DFT results

At the r²SCAN level, Ni$_6$YSi$_4$(10$\bar{1}$0) surface [P$\bar{6}$m2] (outermost layer half a plane of Y, subsurface 2 Ni) shows a work function φ of 3.42 eV.
According to r²SCAN+U, Cr$_9$Ga$_3$BaO$_{19}$ [P6$_3$mc] has a distance to the convex hull of 0.0 meV atom⁻¹ and a volumetric mass density of 5.54 g/cm³.
According to r²SCAN, ScY$_2$As$_3$ [I4/mmm] has an elastic modulus c$_{11}$ of 155 GPa, an elastic modulus c$_{12}$ of 64.1 GPa, an elastic modulus c$_{13}$ of 29.4 GPa, an elastic modulus c$_{33}$ of 193 GPa, an elastic modulus c$_{44}$ of 45.5 GPa and an elastic modulus c$_{66}$ of 81.1 GPa.
According to r²SCAN, Os$_3$Co [Pm$\bar{3}$m] has a total magnetic moment per atom of 0.00 Bohr magnetons per atom.
According to r²SCAN+rVV10, non-crystalline Ge–As–Se (20 at.% Ge, 44 at.% As and 36 at.% Se) (remark: a learned potential made the glass) has a specific mass of 4.49 g/cm³.
According to r²SCAN + SOC, Sb$_2$O$_5$ [C2/c] (remark: The undoped crystal's own electrons and holes change the coefficient by 10 μV/K or more up to 10¹⁸ per cm³ at 900 K, and the second set's often at heavier doping and lower temperature too. Those values hang on the gap, and on giving electrons and holes the same relaxation time. r2SCAN usually makes a gap too narrow. HSE06 gives these bands a gap of 2.34 eV) has a thermopower S (undoped, T = 900 K) of -682 μV K⁻¹.
According to r²SCAN, RuZrB$_4$ [Cmmm] has an avg. Bader vol. (Zr) of 11.8 Å3, an avg. Bader vol. (Ru) of 13.4 Å3 and an avg. Bader vol. (B) of 8.0 Å3.
At the r²SCAN level, V$_2$Hf$_4$C$_3$S$_3$ [C2/c] shows an E$_F$-referenced center of mass of the occupied S 3p partial DOS of -5.35 eV.